ZnVO3 (Cmcm) was studied in r²SCAN+U, where its dE_g/dP equals 6.7 meV/GPa, its calculated volume deformation potential of the band gap a_V equals -0.90 eV, its calculated volume deformation potential of the minimum direct band gap equals -0.74 eV, its slope of ln(magnetic moment) vs. ln(volume) equals 0.34 and its modulus of hydrostatic compression equals 133 GPa.

tetragonal SnZn2GeAs4 (I-4, tetragonal) was studied in r2SCAN, where its dE_g/dP equals 86.8 meV/GPa, its calculated volume deformation potential of the band gap a_V equals -5.72 eV, its calculated volume deformation potential of the minimum direct band gap equals -5.72 eV and its modulus of hydrostatic compression equals 65.8 GPa.

Within r²SCAN+rVV10, monoclinic C16H14CaO8 (C2/c, monoclinic) is found to have a dE_g/dP of -185 meV/GPa, a calculated volume deformation potential of the band gap a_V of 2.52 eV and a modulus of hydrostatic compression of 13.6 GPa.

orthorhombic RhPS (Pca2_1, orthorhombic) was studied in r2SCAN, where its dE_g/dP equals 22.2 meV/GPa, its calculated volume deformation potential of the band gap a_V equals -3.78 eV, its calculated volume deformation potential of the minimum direct band gap equals -2.71 eV and its modulus of hydrostatic compression equals 170 GPa.

monoclinic NH4La(C2O4)(SO4)·H2O (P2_1/c, monoclinic) was studied in r²SCAN+rVV10, where its dE_g/dP equals 15.2 meV/GPa, its calculated volume deformation potential of the band gap a_V equals -0.64 eV, its calculated volume deformation potential of the minimum direct band gap equals -0.89 eV and its modulus of hydrostatic compression equals 42.3 GPa.

tetragonal Sc2Sr2O5 (P4/mmm, tetragonal) was studied in r2SCAN, where its dE_g/dP equals 9.3 meV/GPa, its calculated volume deformation potential of the band gap a_V equals -1.11 eV, its calculated volume deformation potential of the minimum direct band gap equals -1.11 eV and its modulus of hydrostatic compression equals 119 GPa.

monoclinic Sn5SrTe6 (C2/m, monoclinic) was studied in r²SCAN+rVV10, where its dE_g/dP equals -57.0 meV/GPa, its calculated volume deformation potential of the band gap a_V equals 2.53 eV, its calculated volume deformation potential of the minimum direct band gap equals 2.53 eV and its modulus of hydrostatic compression equals 44.4 GPa.

La2Fe2O3S2 (I4/mmm) was studied in r2SCAN, where its dE_g/dP equals -2.9 meV/GPa, its calculated volume deformation potential of the band gap a_V equals 0.26 eV, its calculated volume deformation potential of the minimum direct band gap equals 0.24 eV, its slope of ln(magnetic moment) vs. ln(volume) equals 0.11 and its modulus of hydrostatic compression equals 88.7 GPa.

Within r²SCAN+rVV10, monoclinic CsI4 (P2_1/c, monoclinic) is found to have a dE_g/dP of -95.4 meV/GPa, a calculated volume deformation potential of the band gap a_V of 1.08 eV, a calculated volume deformation potential of the minimum direct band gap of 0.73 eV and a modulus of hydrostatic compression of 11.3 GPa.

Within r²SCAN+rVV10, monoclinic C4H3NO3 (P2_1/c, monoclinic) is found to have a dE_g/dP of -150 meV/GPa, a calculated volume deformation potential of the band gap a_V of 2.92 eV, a calculated volume deformation potential of the minimum direct band gap of 2.19 eV and a modulus of hydrostatic compression of 19.5 GPa.

Within r2SCAN, CdZn2S3 (Cc) is found to have a dE_g/dP of 49.2 meV/GPa, a calculated volume deformation potential of the band gap a_V of -3.53 eV, a calculated volume deformation potential of the minimum direct band gap of -3.53 eV and a modulus of hydrostatic compression of 71.7 GPa.

Within r2SCAN, BaSrYBiO6 (P222) is found to have a dE_g/dP of 53.2 meV/GPa, a calculated volume deformation potential of the band gap a_V of -6.84 eV, a calculated volume deformation potential of the minimum direct band gap of -6.84 eV and a modulus of hydrostatic compression of 129 GPa.

Within r2SCAN, Sr2RhNbO6 (Fm-3m) is found to have a dE_g/dP of 21.1 meV/GPa, a calculated volume deformation potential of the band gap a_V of -3.92 eV, a calculated volume deformation potential of the minimum direct band gap of -3.99 eV and a modulus of hydrostatic compression of 186 GPa.

Within r2SCAN, monoclinic SrBa3N2F2 (Cm, monoclinic) is found to have a dE_g/dP of -46.8 meV/GPa, a calculated volume deformation potential of the band gap a_V of 2.42 eV, a calculated volume deformation potential of the minimum direct band gap of 2.42 eV and a modulus of hydrostatic compression of 51.7 GPa.

Within r2SCAN, tetragonal NbTbBa2O6 (I4/m, tetragonal) (remark: 4f levels left out) is found to have a dE_g/dP of 19.0 meV/GPa, a calculated volume deformation potential of the band gap a_V of -2.73 eV, a calculated volume deformation potential of the minimum direct band gap of -3.00 eV and a modulus of hydrostatic compression of 144 GPa.

rhombohedral Cr2AlScO6 (R3, rhombohedral) was studied in r²SCAN+U, where its dE_g/dP equals 11.1 meV/GPa, its calculated volume deformation potential of the band gap a_V equals -2.52 eV, its calculated volume deformation potential of the minimum direct band gap equals -2.64 eV, its slope of ln(magnetic moment) vs. ln(volume) equals 0.18 and its modulus of hydrostatic compression equals 226 GPa.

monoclinic Ag3As11 (Cm, monoclinic) was studied in r²SCAN+rVV10, where its dE_g/dP equals 2.8 meV/GPa, its calculated volume deformation potential of the band gap a_V equals -0.13 eV, its calculated volume deformation potential of the minimum direct band gap equals -0.76 eV and its modulus of hydrostatic compression equals 45.0 GPa.

Ba2P2O7 (P1) was studied in r2SCAN, where its dE_g/dP equals 94.0 meV/GPa, its calculated volume deformation potential of the band gap a_V equals -5.41 eV and its modulus of hydrostatic compression equals 57.6 GPa.

Within r²SCAN+U, triclinic MoHf2O6 (P-1, triclinic) is found to have a dE_g/dP of -0.5 meV/GPa, a calculated volume deformation potential of the band gap a_V of 0.12 eV, a calculated volume deformation potential of the minimum direct band gap of 0.18 eV, a slope of ln(magnetic moment) vs. ln(volume) of 0.23 and a modulus of hydrostatic compression of 235 GPa.

LiNbO3-type zinc metastannate (R3c, rhombohedral) was studied in r2SCAN, where its dE_g/dP equals 35.6 meV/GPa, its calculated volume deformation potential of the band gap a_V equals -6.88 eV, its calculated volume deformation potential of the minimum direct band gap equals -6.88 eV and its modulus of hydrostatic compression equals 193 GPa.

Within r²SCAN+rVV10, monoclinic CuBiCaSe3 (P2_1/m, monoclinic) is found to have a dE_g/dP of 74.9 meV/GPa, a calculated volume deformation potential of the band gap a_V of -3.84 eV, a calculated volume deformation potential of the minimum direct band gap of -4.03 eV and a modulus of hydrostatic compression of 51.3 GPa.

Within r²SCAN+U, hexagonal MnPb9Ca5Si9O33 (P-6, hexagonal) is found to have a dE_g/dP of -99.6 meV/GPa, a calculated volume deformation potential of the band gap a_V of 4.59 eV, a calculated volume deformation potential of the minimum direct band gap of 4.69 eV, a slope of ln(magnetic moment) vs. ln(volume) of 0.00 and a modulus of hydrostatic compression of 46.0 GPa.

trigonal Y2GeCl2 (P-3m1, trigonal) was studied in r²SCAN+rVV10, where its dE_g/dP equals -65.9 meV/GPa, its calculated volume deformation potential of the band gap a_V equals 1.78 eV, its calculated volume deformation potential of the minimum direct band gap equals 1.41 eV and its modulus of hydrostatic compression equals 27.0 GPa.

cubic MnMg3Se4 (P-43m, cubic) was studied in r²SCAN+rVV10, where its dE_g/dP equals 59.8 meV/GPa, its calculated volume deformation potential of the band gap a_V equals -3.11 eV, its calculated volume deformation potential of the minimum direct band gap equals -3.22 eV, its slope of ln(magnetic moment) vs. ln(volume) equals 0.03 and its modulus of hydrostatic compression equals 52.0 GPa.